DFT results

crystal  symmetry  case  functional  result
Y$_{3}$Zr$_{2}$N$_{4}$  P$\bar{3}$m1  -  r²SCAN  smallest eigenvalue of the plasma frequency tensor 2.11 eV; ratio of the second-largest to the largest principal plasma energy 1; integrated solar absorptance A$_{sol}$ of an optically flat surface 40 %; light transmittance τ$_{v}$ of a layer of thickness 10 nm under daylight illumination 50 %; plasmonic figure of merit −ε′/ε″ at 633 nm 0.87; optical reflectivity at a wavelength of 633 nm 66 %
NiCu$_{5}$Al$_{6}$  Cmmm  -  r²SCAN  imaginary part of the interband dielectric function at 0.5 eV 27; imaginary part of the interband dielectric function at 0.75 eV 26; imaginary part of the interband dielectric function at 1 eV 42; imaginary part of the interband dielectric function at 1.25 eV 36; imaginary part of the interband dielectric function at 1.5 eV 45; imaginary part of the interband dielectric function at 2 eV 34
Ca23CuHf4O32  Cm  (110) surface  r²SCAN  surface energy per unit area 0.8 J m-2
SrCu$_{2}$GeS$_{4}$  I$\bar{4}$2m  -  r²SCAN  occupation n_3d per Cu atom 9.8; VBM-referenced center of mass of the occupied Cu 3d partial DOS -1.95 eV; occupation n_4s per Ge atom 1.2; VBM-referenced center of mass of the occupied Ge 4s partial DOS -11.25 eV; occupation n_4p per Ge atom 2.2; occupation n_3p per S atom 4.9
RaMn$_{4}$FeGe$_{2}$Sb  P4/mmm  -  r²SCAN  theoretical density 6.90 g/cm3; energy relative to competing phases 68 meV/atom; cohesive energy 3.57 eV atom⁻¹; DOS at the Fermi level 0.20 per eV per atom
MgAg$_{8}$Ga$_{2}$  C2/m  -  r²SCAN  shortest Ag–Ga bond length 2.75 Å; shortest Mg–Ag bond length 2.85 Å
Ca$_{2}$Pt$_{5}$AuAl$_{4}$  Cmmm  -  PBEsol  lowest zone-center optical phonon frequency (negative if imaginary) 23.01 cm-1
LiSmCu$_{2}$P$_{2}$  P$\bar{3}$m1  p-type conduction  HSE06  maximum S²σ/τ at room temperature 4.8 ×10¹⁰ W/(m K² s); maximum S²σ/τ at 600 K 16 ×10¹⁰ W/(m K² s); maximum S²σ/τ at 900 K 29 ×10¹⁰ W/(m K² s)
La2SnP  Cmcm  -  r2SCAN+rVV10  unscreened Drude plasma energy 2.24 eV; minimum unscreened ħω_p over polarizations 1.66 eV; lowest-energy plasmon 12.87 eV; solar-weighted absorptance of an optically thick sample 60 %; light transmittance τ$_{v}$ of a 10 nm layer 36 %; spectral width of the indefinite-permittivity range 0.00 eV
RuB  P-6m2  +1.2% biaxial strain in the (11-20) plane  LAK  density of states within about 0.2 eV of the Fermi energy 0.276 states/eV per atom; mean Fermi speed 6.702 10⁵ m/s; E$_{strain}$ 5.981 meV/atom; ⟨σ$_{∥}$⟩ (tension positive) 7.690 GPa
ordered CuGaTe$_{0.5}$Se$_{1.5}$  C2  temperature: 900, bands: hse06, carriers: holes, doping: 19  AMSET without the carriers' screening of phonons (r2SCAN's bands fitted to HSE06's, without spin-orbit coupling)  μ$_{h}$ (AMSET, 900 K) 24 cm2/V·s; hole mobility μ$_{h}$ at 900 K along the second-highest-mobility axis (AMSET) 23 cm2/V·s; fraction of hole scattering due to polar phonons in the pure crystal at 900 K 90 %; polar optical phonon scattering rate of holes in the pure crystal at 900 K 97.8 per ps; hole mobility at p = 10¹⁹ cm⁻³ and 900 K (AMSET) 20 cm2/V·s; hole conductivity σ$_{p}$ from AMSET (10¹⁹ holes/cm³, 900 K) 31 S/cm
CaMgAu$_{2}$Ga$_{2}$  P$\bar{3}$m1  -  r²SCAN  bulk modulus B$_{0}$ 73 GPa